tetragonal Mg2SnSiN4 (space group I-42m, #121) by r2SCAN meta-GGA -> electron effective mass m* 0.26 m0
amorphous LaAlO3, Zr on La's site by HSE06 hybrid DFT (remark: this method failed its lab check; a learned potential made the glass) -> site-to-site standard deviation of the ε(+1/0) transition level relative to the valence band maximum 0.20 eV, site-to-site standard deviation of the ε(0/-1) transition level relative to the valence band maximum 0.28 eV, site-to-site standard deviation of the ε(+1/-1) transition level relative to the valence band maximum 0.17 eV
monoclinic PbNb(PO4)2 (space group C2/m, #12) by r2SCAN shifted to the HSE06 gap -> calculated absorption onset relative to the band gap 0.63 eV, photon energy at which the direct absorption coefficient reaches 10 μm⁻¹ 3.40 eV, absorption coefficient at 589 nm from direct transitions 0.00 per μm, ideal solar cell efficiency η (thickness L = 0.5 μm, direct absorption) 5.1 %
BaB2O4 (space group R-3c), holes by HSE06 with spin–orbit coupling -> Seebeck coefficient at 900 K and a carrier concentration of 1e+18 cm⁻³ 772 μV/K, Seebeck coefficient at 900 K and a carrier concentration of 1e+19 cm⁻³ 574 μV/K, Seebeck coefficient at 900 K and a carrier concentration of 1e+20 cm⁻³ 375 μV/K, Seebeck coefficient at 900 K and a carrier concentration of 1e+21 cm⁻³ 173 μV/K
monoclinic HgCd2STe2 (space group Cm, #8) by PET-OMAD-S (machine-learned potential) -> atomic volume 30.9 A^3/atom
trigonal SrVTeO6 (space group P312, #149) by r2SCAN and HSE06 -> peak electromechanical coupling k² of the shear thickness mode 0.7 %, highest e_31,f under substrate clamping 0.30 C/m2, maximum piezoelectric energy-harvesting figure of merit (FOM) 0.73 GPa
triclinic Hf2Zr3Se7Te3 (space group P1, #1), Sb at the Se position (Sb_Se) (site 4 of 7), substitution level 1/14 by r2SCAN+D3(BJ) -> cell length a 3.822 Å, lattice parameter b 9.234 Å, cell parameter along the c axis 12.00 Å, mean distance between the dopant and its 3 nearest neighbours 2.890 Å, change in average atomic volume -0.542 %
orthorhombic CsCoO2 (space group Cmce, #64), double counting: following, kelvin: 600 by r2SCAN+DMFT at 600 K -> magnetic-ion character at the poorer band edge in DMFT, set to 0 if gapless or if a wide band determines the gap 68 %